First-principles data

Within r²SCAN+rVV10, the lanthanum hexaboride (111)/cobalt disilicide (110) interface, coincidence cell 3 is found to have a W_sep of 2.22 J/m2, a minimum distance across the interface d_min of 2.04 Å and a work function of LaB6 minus that of CoSi2 of -1.17 eV. the TaNi2(112)/barium sulfide (100) interface was studied in r²SCAN+rVV10 (remark: this method failed a lab check: work of separation), where its W_sep equals 2.33 J/m2. the chromium monoboride (021)/trititanium aluminide (0001) interface was studied in r²SCAN+rVV10, where its W_sep equals 7.28 J/m2, its minimum distance across the interface d_min equals 2.21 Å and its work function of CrB minus that of Ti3Al equals 1.01 eV. the hafnium silicate (110)/BaHfN2(001) interface was studied in r²SCAN+rVV10, where its W_sep equals 0.377 J/m2, its minimum distance across the interface d_min equals 2.89 Å and its interface dipole equals 0.976 eV. the AlInN2(010) [wurtzite (10-10)]/zinc germanium nitride (120) interface, coincidence cell 3 was studied in r²SCAN+rVV10, where its W_sep equals 3.98 J/m2, its minimum distance across the interface d_min equals 1.90 Å and its interface dipole equals -0.827 eV. Within r²SCAN+rVV10, the tungsten(110)/lanthanum oxyorthosilicate (100) interface (remark: this method failed a lab check: a work of adhesion's change between two substrates) is found to have a W_sep of 1.39 J/m2, an interfacial work of adhesion (bounded above by 2γ of the metal) of 1.39 J/m2 and a Young's contact angle of 130 °. Fm-3m Ag(110) on P21/m TiS3(001) was studied in r²SCAN+rVV10 (remark: this method failed a lab check: work of separation), where its W_sep equals 0.871 J/m2. Within r²SCAN+rVV10, the gallium(010)/SrO-ended strontium titanate (001) interface (remark: this method failed a lab check: a work of adhesion's change between two substrates) is found to have a W_sep of 0.82 J/m2, an interfacial work of adhesion (bounded above by 2γ of the metal) of 0.82 J/m2 and a Young's contact angle of 112 °.